Calculated properties

Crystal & Space group & Theory & Remark & Net magnetic moment [μB/formula unit] \\
\hline
Co2Cu7 & P-31m & GGA-PBEsol & another spin order may be lower & 2.88 \\
SnCa₇Ge₈F₄₈ & R3, No. 146 & r²SCAN & - & 0.00 \\
AlB2-type tantalum diboride & - & r2SCAN+rVV10 & - & 0.00 \\
Al₈Ga₈As₈P₇N & P1, No. 1 & r2SCANh & - & 0.00 \\
TlFe₅ & P4/mmm, No. 123 & HSE06 & another spin order may be lower & 14.25 \\
MnMgSe₂ & P4̄m2, No. 115 & WC & other calculations of this phase find no net moment & 5.0 \\
Zn₃Ag₄ & I4/mmm, No. 139 & r²SCAN & - & 0.00 \\
Ti₁₇O₃₂ & C2/m, No. 12 & r²SCAN & the magnetic order is undecided & 1.45 \\
Zn₂Ge₅N₈ & Cmc2₁, No. 36 & r²SCAN & - & 0.00 \\
Al₇Fe₉Nb₈ & R3̄m, No. 166 & r²SCAN & - & 0.00 \\
LuNi4Ga2 & P42/mnm & r²SCAN & - & 0.00 \\
CuAc₃SiSe₇ & P6₃, No. 173 & r2SCAN+rVV10 & - & 0.00 \\
GaAuCd₂Te₄ & I4̄2m, No. 121 & r2SCAN+rVV10 & - & 0.00 \\
VCo4Ga3 & I4/mmm & GGA-PBEsol & other calculations of this phase find no net moment & 2.22 \\
MnBaRbO₃ & Cmce, No. 64 & PBE+U & another spin order may be lower & 4.00 \\
NbTlO₄ & P2/c, No. 13 & r²SCAN & - & 0.00 \\